DFT results

crystal & symmetry & theory & result \\
\hline
A15 Nb$_{3}$Si & #223 & PBEsol & conventional cell volume 129.7 Å³; number of atoms in the cell 8 \\
CsPd$_{2}$As$_{2}$ & #139 & r2SCAN & volume of the conventional unit cell 260.4 Å³; number of atoms in the cell 10 \\
RuNi4Si10 & R-3m & GFN1-xTB (tight binding) & volume of the conventional unit cell (hexagonal axes) 685.5 Å³; number of atoms in the cell 45 \\
Co$_{6}$Fe$_{3}$Ge$_{3}$O$_{16}$ & #5 & r2SCAN & cell volume V (56 atoms) 575.7 Å³ \\
CsLiScBr5 & C2/c & r2SCAN+rVV10 & volume of the unit cell 1053 Å³; number of formula units Z 4; volume per atom 32.92 Å³ \\
CaScS$_{2}$ & #123 & r2SCAN & unit cell volume (4 atoms) 80.15 Å³ \\
Cu$_{7}$Mn$_{11}$O$_{24}$ & #1 & r2SCAN+U & cell volume V 437.6 Å³; number of atoms in the cell 42 \\
La$_{2}$AlRhO$_{6}$ & #11 & r2SCAN & unit-cell volume (20 atoms) 234.8 Å³; volume per atom 11.74 Å³ \\
PbAg$_{2}$GeO$_{4}$ & #23 & PBEsol & unit cell volume 232.4 Å³; number of formula units Z 2 \\
Mg$_{5}$RhHg & #12 & PET-OMAD-S (machine-learned potential) & unit cell volume (Z = 2) 278.5 Å³; volume per atom 19.89 Å³ \\
CdMg$_{3}$O$_{4}$ & #166 & SevenNet-l3i5 (machine-learned potential) & cell volume (hexagonal axes) 254.5 Å³; number of formula units Z 3 \\
manganese sulfide & #57 & r2SCAN & conventional cell volume 189.1 Å³; number of formula units Z 4; volume per atom 23.64 Å³ \\